First-principles data

Within r²SCAN+rVV10, C12H28Cl2CuN4O2 (P-1, triclinic) is found to have a DOS effective mass md* of the conduction band of 13 mₑ, a NC (300 K) of 1.1e+21 cm^-3, a ΔE to next CB (same spin) of 3.61 eV, a mh of 2.3 mₑ, a DOS effective mass m*_DOS (holes) of 4.3 mₑ and an effective density of states at the valence band edge at 300 K of 2.2e+20 cm^-3. GaAl2N3 (Immm) was studied in PBEsol (remark: without LO-TO splitting), where its top zone-centre optical mode equals 645 cm-1.